r2SCAN+rVV10 gives HgGaSbTe [P2221] a cell volume of 254.2 Å³ and a number of atoms in the cell of 8.
DFT-LDA predicts that rock-salt rubidium chloride [No. 225] has a unit-cell volume of 259.4 Å³, a number of formula units Z of 4 and a volume per atom of 32.42 Å³.